Computed values

We ran DFT-HSE06 on Ag2PdSn (space group F-43m, cubic) and found that its calculated band gap is 0.00 eV.
We ran DFT-HSE06 on SrCa3Zn2N2As2 (space group Pm, monoclinic) and found that its calculated band gap is 1.51 eV.
When Rb2AgU3S8 (space group Cm, monoclinic) is calculated with DFT-HSE06, the calculated band gap is 1.11 eV.
We ran DFT-HSE06 on BaMgZnGa2 (space group I-4m2) (+1% uniaxial strain along [110]) and found that its calculated band gap is 0.00 eV.
When Ba2Cu(AsO4)2 (space group C2/m, monoclinic) is calculated with DFT-r2SCAN, the calculated band gap is 1.88 eV.
We ran DD-RSH-CAM on monoclinic gallium sesquisulfide (ε_biax = -1.2% in the (001) plane) and found that its calculated band gap is 3.53 eV. In the lab, unstrained Ga2S3 (Cc) shows a band gap of 3.2 eV.
When alpha-tantalum oxide phosphate is calculated with DFT-r2SCAN, the calculated band gap is 4.43 eV.
We ran DFT-PBEsol on MgFeSn (space group P4/nmm) (spins parallel) and found that its calculated band gap is 0.00 eV.
We ran DFT-HSE06 on InGaF4 (space group C2/m, monoclinic) and found that its calculated band gap is 3.32 eV.
We ran DD-r2SCANH on magnesium orthostannate (space group Pbam, orthorhombic) and found that its calculated band gap is 6.36 eV.
We ran DFT-HSE06 on BaMgIn3 (space group I-4m2, tetragonal) (pressure: 3 GPa) and found that its calculated band gap is 0.00 eV.
We ran DFT-r2SCAN on ScHf3 (space group Pmmn) and found that its calculated band gap is 0.00 eV.
When MgMn2(PO4)2 (space group Amm2, orthorhombic) is calculated with DFT-HSE06, the calculated band gap is 4.71 eV.
When C11H13NO3 (space group P-1) is calculated with r2SCAN+rVV10, the calculated band gap is 3.19 eV.
When Ta2CoIrSn2 (space group Pm, monoclinic) is calculated with DFT-HSE06, the calculated band gap is 1.45 eV.
When CeRh2O5 (space group Pnma, orthorhombic) is calculated with DFT-HSE06, the calculated band gap is 1.96 eV.